Calculated properties

We ran GGA-PBEsol on orthorhombic AlGaPSb (space group Pmm2) (-3.6% uniaxial strain along [010]) and found that its polycrystalline transverse sound velocity is 2.868 km/s and its Debye temperature from elastic wave velocities is 330.8 K. We ran MACE-MPA-0+D3(BJ) (machine-learned potential) on a neutral vacant Ga site (Vac_Ga) (site 2 of 3) in rhombohedral AlGa3O6 (space group R3) (40-atom cell, from the pure elements) and found that its E_form is 9.5 eV.